{"compound": "NaNbSe3", "space_group": "#148", "method": "DFT-r2SCAN", "conventional cell volume (hexagonal axes) [Å³]": 785.7, "number of formula units Z": 6}